FeCo₆Rh [#38] | r²SCAN | field gradient Vzz (Fe): 1.27 ×10²¹ V/m² | field gradient's asymmetry (Fe): 0.02 | field gradient Vzz (Rh): 0.84 ×10²¹ V/m² | field gradient's asymmetry (Rh): 0.04
Ru₂Rh₅Pt₂ [#2] | r²SCAN | electrons per atom (filled shells, Ru 4d): 7.1 | band centre from the Fermi level (filled shells, Ru 4d): -3.10 eV | electrons per atom (filled shells, Rh 4d): 8.1 | band centre from the Fermi level (filled shells, Rh 4d): -3.13 eV | electrons per atom (filled shells, Pt 5d): 8.8 | band centre from the Fermi level (filled shells, Pt 5d): -4.09 eV